Simulation summary

## YBiO4 (C2/c)
r2SCAN meta-GGA results
avg. on-site spring constant k of Y: 207 N/m
avg. on-site spring constant k of Bi: 429 N/m
avg. on-site spring constant k of O: 179 N/m